At the r2SCAN level, Ba1 In1 O4 Y1 (P2_1/c, monoclinic) (600 K) shows a 50% quantile of the κL-weighted phonon frequency distribution of 42 1/cm and a 90% quantile of the κL-weighted phonon frequency distribution of 158 1/cm. According to r²SCAN+rVV10, ordered ZrTe0.5S1.5 (C2/m, monoclinic) (600 K) has a 50% quantile of the κL-weighted phonon frequency distribution of 40 1/cm and a 90% quantile of the κL-weighted phonon frequency distribution of 109 1/cm. At the r2SCAN level, Ca1 H1 Na1 O4 Si1 (P2_1, monoclinic) (300 K) shows a 50% quantile of the κL-weighted phonon frequency distribution of 72 1/cm and a 90% quantile of the κL-weighted phonon frequency distribution of 251 1/cm. According to r²SCAN+rVV10, Ge1 In2 Se1 (I-42d, tetragonal) (600 K) has a 50% quantile of the κL-weighted phonon frequency distribution of 29 1/cm and a 90% quantile of the κL-weighted phonon frequency distribution of 79 1/cm. At the r²SCAN+U level, MnScO3 (P63cm) (at 300 K) shows a 50% quantile of the κL-weighted phonon frequency distribution of 87 1/cm and a 90% quantile of the κL-weighted phonon frequency distribution of 213 1/cm. At the r2SCAN level, O7 S2 Sr2 (Cm, monoclinic) (300 K) shows a 50% quantile of the κL-weighted phonon frequency distribution of 45 1/cm and a 90% quantile of the κL-weighted phonon frequency distribution of 121 1/cm. At the r²SCAN+rVV10 level, In2 P2 Sr1 (P6_3/mmc, hexagonal) (600 K) shows a 50% quantile of the κL-weighted phonon frequency distribution of 51 1/cm and a 90% quantile of the κL-weighted phonon frequency distribution of 119 1/cm. According to r2SCAN, Al1 Ga1 S4 Sr1 (P4/nbm, tetragonal) (600 K) has a 50% quantile of the κL-weighted phonon frequency distribution of 65 1/cm and a 90% quantile of the κL-weighted phonon frequency distribution of 199 1/cm. According to r²SCAN+U, Ni1 O6 Si2 Sr1 (C2/c, monoclinic) (600 K) has a 50% quantile of the κL-weighted phonon frequency distribution of 86 1/cm and a 90% quantile of the κL-weighted phonon frequency distribution of 446 1/cm. At the r2SCAN level, L12 Mn3Ge (Pm-3m) (at 300 K) shows a 50% quantile of the κL-weighted phonon frequency distribution of 146 1/cm and a 90% quantile of the κL-weighted phonon frequency distribution of 212 1/cm. According to r2SCAN, Cd1 Cs1 O9 P3 (Pnma, orthorhombic) (300 K) has a 50% quantile of the κL-weighted phonon frequency distribution of 36 1/cm. At the r2SCAN level, Ca4Al2Si2O11 (C2) (at 300 K) shows a 50% quantile of the κL-weighted phonon frequency distribution of 88 1/cm and a 90% quantile of the κL-weighted phonon frequency distribution of 369 1/cm. According to r²SCAN+rVV10, ordered Bi2Te1.5S1.5 (R3m, rhombohedral) (300 K) has a 50% quantile of the κL-weighted phonon frequency distribution of 27 1/cm and a 90% quantile of the κL-weighted phonon frequency distribution of 71 1/cm. At the r²SCAN+U level, Co1 Cr1 F6 (P-1, triclinic) (300 K) shows a 50% quantile of the κL-weighted phonon frequency distribution of 86 1/cm and a 90% quantile of the κL-weighted phonon frequency distribution of 239 1/cm. At the r2SCAN level, Al1 O6 W1 Y1 (P-31c, trigonal) (300 K) shows a 50% quantile of the κL-weighted phonon frequency distribution of 67 1/cm and a 90% quantile of the κL-weighted phonon frequency distribution of 176 1/cm. According to r2SCAN, Cu2Mg11O13 (C2/m) (at 300 K) has a 50% quantile of the κL-weighted phonon frequency distribution of 110 1/cm and a 90% quantile of the κL-weighted phonon frequency distribution of 330 1/cm.